First-principles data

* RhRuSc₂ [Fm3̄m]: r2SCAN meta-GGA density 7.46 g/cm3, E_compound − E_competing phases -4 meV per atom, cohesive energy Ec 5.80 eV/atom, electronic DOS g(EF) 0.47 per eV per atom
* amorphous Si₀.₇Al₀.₃OxNy (N/(N+O) = 0.31): r2SCAN+rVV10 (remark: a learned potential made the glass) density 2.80 g/cm3
* GaOY₃ [Cmcm]: r2SCAN meta-GGA density 5.55 g/cm3, E_compound − E_competing phases 36 meV per atom, cohesive energy Ec 5.19 eV/atom, electronic DOS g(EF) 0.50 per eV per atom
* O₂Si [Cm]: r2SCAN meta-GGA density 1.77 g/cm3; vs experiment: O2Si (hexagonal quartz-like): density 2.65 g/cm³
* Cs₂GaORbS₂ [P2₁/c]: r2SCAN meta-GGA density 3.78 g/cm3, E_compound − E_competing phases 8 meV per atom, cohesive energy Ec 3.46 eV/atom
* IrRh₅Si₄ [C2/m]: r2SCAN meta-GGA density 9.819 g/cm3, average nearest-neighbor distance 2.402 Å, lattice constant a 12.29 Å, b-axis length 3.962 Å, unit cell dimension c 6.858 Å, conventional unit cell angle β 123.9 deg
* amorphous Ge₂₂Se₈Te₇₀: r2SCAN+rVV10 (remark: a learned potential made the glass) density 5.350 g/cm3, modulus of elasticity in tension 19.697 GPa, mean coordination 2.580, mean bond distance 2.678 Å, formation energy per atom (E_form) 0.046 eV/atom
* O₁₀Y₆ [C2/m]: r2SCAN meta-GGA density 5.36 g/cm3, E_compound − E_competing phases 31 meV per atom, cohesive energy Ec 6.92 eV/atom
* K2SnTe3 [Cmce]: r2SCAN+rVV10 density 4.49 g/cm3, E_compound − E_competing phases -18 meV per atom, cohesive energy Ec 2.98 eV/atom
* TiCoP [Pnma]: r2SCAN meta-GGA density 6.36 g/cm3, E_compound − E_competing phases -153 meV per atom, cohesive energy Ec 5.40 eV/atom, electronic DOS g(EF) 0.17 per eV per atom
* CaS₅Sn₂ [Pmmn]: r2SCAN+rVV10 (remark: elastically unstable) density 3.39 g/cm3
* Zn8Te7Se [F-43m]: r2SCAN+rVV10 density 5.66 g/cm3, E_compound − E_competing phases 11 meV per atom, cohesive energy Ec 2.65 eV/atom
* CuMn₃ [P4/nmm]: r2SCAN meta-GGA density 6.90 g/cm3, E_compound − E_competing phases 11 meV per atom, cohesive energy Ec 3.47 eV/atom, electronic DOS g(EF) 0.39 per eV per atom
* CN₃SrTh₃ [I4/mmm]: HSE06 hybrid DFT density 9.88 g/cm3, E_compound − E_competing phases 163 meV per atom
* Au4Pb3 [Cmcm]: r2SCAN meta-GGA density 14.20 g/cm3, cohesive energy Ec 3.23 eV/atom, electronic DOS g(EF) 0.38 per eV per atom
* In4Cd3 [R-3m], at 4.5 GPa: r2SCAN meta-GGA density 8.201 g/cm3, average nearest-neighbor distance 3.082 Å, volumetric strain -8.892 %
* Ca₃CoHf₆O₂₈Ti₅Y [P1]: r2SCAN+rVV10 density 6.65 g/cm3, E_compound − E_competing phases 29 meV per atom, cohesive energy Ec 7.17 eV/atom
* AlLiTe₂ [P3̄m1]: r2SCAN meta-GGA density 4.947 g/cm3, average nearest-neighbor distance 2.855 Å, lattice constant a 4.042 Å, unit cell dimension c 6.859 Å, ⟨d⟩ from the Te site to its 6 NNs 2.898 Å
* Cu₂SnZr [P6₃/mmc]: BEEF-vdW density 8.00 g/cm3, E_compound − E_competing phases 21 meV per atom, electronic DOS g(EF) 0.24 per eV per atom
* Ba2OsC2 [I4/mmm]: r2SCAN meta-GGA density 5.67 g/cm3, E_compound − E_competing phases 268 meV per atom, cohesive energy Ec 5.31 eV/atom, electronic DOS g(EF) 0.80 per eV per atom
* Ba2ZnIn4Ga3 [P-4m2]: r2SCAN meta-GGA density 6.43 g/cm3
* Mn₂Pb₂S₃Te [Pm]: HSE06 hybrid DFT (remark: not the ground state) density 5.338 g/cm3, average nearest-neighbor distance 2.550 Å, lattice constant a 7.357 Å, b-axis length 4.243 Å, unit cell dimension c 7.460 Å, conventional unit cell angle β 92.34 deg
* Be₂Se₅Zn₃ [R3m]: r2SCAN meta-GGA density 4.924 g/cm3, average nearest-neighbor distance 2.332 Å, lattice constant a 3.862 Å, unit cell dimension c 47.71 Å, ⟨d⟩ from the Be site to its 4 NNs 2.308 Å
* BaSe₄SnZn [Fdd2]: r2SCAN meta-GGA density 4.94 g/cm3; vs experiment: BaSe4SnZn (orthorhombic): density 5.081 g/cm³ (calculated from X-ray cell)